DFT results

| Formula | Symmetry | System | Functional | Remark | Surface formation energy [J/m^2] |
|---|---|---|---|---|---|
| (110)-oriented Zr$_2$TaRh surface | P4/mmm, tetragonal | d$_{slab}$ = 4.6 Å | PET-OMAD-S (machine-learned potential) | - | 1.54 |
| (100)-oriented Ag$_2$ClBr surface | Fmm2, orthorhombic | d$_{slab}$ = 16.8 Å | hybrid DFT (HSE06) | - | 0.08 |
| CdGeO3 ilmenite | R-3 | (0001) surface | DFT (r2SCAN) | - | 0.74 |
| (101)-oriented ThCr$_2$Si$_2$C surface | P4/mmm, tetragonal | - | DFT (r2SCAN) | - | 1.83 |
| (111)-oriented CdHfN$_2$ surface | I$\bar{4}$2d, tetragonal | - | r2SCAN+rVV10 | may be polar | 2.16 |
| (331)-oriented Nowotny–Juza LiZnP surface | - | - | DFT (r2SCAN) | perhaps lowered by a distortion | 0.43 |
| (111)-oriented B2 YIn surface | - | a half layer of In termination above Y | DFT (r2SCAN) | - | 1.05 |
| (100)-oriented SrInAlTe$_4$ surface | P4/nbm, tetragonal | - | DFT (r2SCAN) | - | 0.21 |
| (210)-oriented Sr$_6$Ca$_3$Sn$_7$Se$_{16}$ surface | Pm$\bar{3}$n, cubic | - | r2SCAN+rVV10 | - | 0.57 |
| (001)-oriented Cu$_4$TeSe$_5$ surface | Pmmn, orthorhombic | - | DFT (r2SCAN) | - | 0.25 |
| CaSb2Te4 | R-3m | (0001) surface | DFT (r2SCAN) | - | 0.04 |
| (001)-oriented YWN$_3$ surface | Pna2$_1$, orthorhombic | - | DFT (r2SCAN) | may be polar | 1.81 |
| (100)-oriented BaSn(AsO$_4$)$_2$ surface | C2/m, monoclinic | O termination above O | DFT (r2SCAN) | - | 0.89 |
| (01$\bar{1}$2)-oriented Ca$_3$Pt$_7$Al$_2$ surface | R$\bar{3}$m, rhombohedral | Pt$_2$Al termination above Ca | DFT (r2SCAN) | - | 1.45 |
| (140)-oriented TlGeTe$_2$ surface | P2$_1$/c, monoclinic | - | r2SCAN+rVV10 | perhaps lowered by a distortion | 0.28 |
| (0001)-oriented CuCrTe$_2$ surface | P$\bar{3}$m1, trigonal | - | DFT (r2SCAN) | - | 0.21 |